Computed values

Within PBE0, Li2SiO3 in Cmc21 is found to have a computed smallest direct gap of 8.24 eV.
Within HSE, C4H5GdN2O7S in P21/c, monoclinic is found to have a computed smallest direct gap of 4.82 eV.
C12H18MoS6 in P-1, triclinic was studied in HSE, where its computed smallest direct gap equals 1.71 eV and its computed fundamental gap including spin–orbit effects equals 1.71 eV.
K4UO5 in P-1 was studied in HSE, where its computed smallest direct gap equals 4.08 eV, its computed fundamental gap including spin–orbit effects equals 3.76 eV and its computed direct gap Eg,dir with spin-orbit coupling included equals 3.79 eV.
Within HSE, KMoOCl4 in P21/c, monoclinic is found to have a computed smallest direct gap of 2.96 eV.
antifluorite Na2Se was studied in SCAN, where its computed smallest direct gap equals 2.69 eV.
Sr2ZnPdO5 in Cmc21, orthorhombic was studied in HSE, where its computed smallest direct gap equals 2.41 eV and its computed fundamental gap including spin–orbit effects equals 1.92 eV.
Within HSE, BaZr4N6 in Cmcm is found to have a computed smallest direct gap of 1.26 eV and a computed fundamental gap including spin–orbit effects of 1.25 eV.
Within HSE, K2CaPuO6 in Fm-3m is found to have a computed smallest direct gap of 2.45 eV, a computed fundamental gap including spin–orbit effects of 2.09 eV and a computed direct gap Eg,dir with spin-orbit coupling included of 2.10 eV.
Within HSE, TiF4 in C2/c is found to have a computed smallest direct gap of 7.30 eV and a computed fundamental gap including spin–orbit effects of 7.25 eV.
Li4AgAlAs2Se in Cccm, orthorhombic was studied in HSE, where its computed smallest direct gap equals 2.18 eV, its computed fundamental gap including spin–orbit effects equals 2.04 eV, its mass density equals 3.92 g/cc and its E_hull (compound itself excluded from the hull) equals 10 meV/atom.
Within HSE, Ba3AlAs3 in Cmce is found to have a computed smallest direct gap of 1.30 eV.
AgCuAl2O4 in R-3m, rhombohedral was studied in HSE, where its computed smallest direct gap equals 3.38 eV and its computed fundamental gap including spin–orbit effects equals 2.40 eV.
Within r2SCAN+U, CeNiPuO6 in P-31c, trigonal is found to have a computed smallest direct gap of 1.39 eV and a computed fundamental gap including spin–orbit effects of 1.08 eV.
Within HSE, Cs2NaAgF6 in Fm-3m, cubic is found to have a computed smallest direct gap of 2.87 eV.
Within HSE, Si4Te5Se3 in I-4, tetragonal is found to have a computed smallest direct gap of 2.53 eV.